Computed values

[r²SCAN, from the optical spectrum] Mn3Pd5 (Cmmm), wavelength: 827, thickness: 10: plasma energy of the free electrons = 4.64 eV
[r²SCAN, from the optical spectrum] nickel aluminum silicide NiAlSi (F4̄3m): plasma energy of the free electrons = 7.36 eV
[r²SCAN+rVV10, from the optical spectrum] barium lanthanum telluride BaLa₃Te₄ (R3̄m): plasma energy of the free electrons = 3.47 eV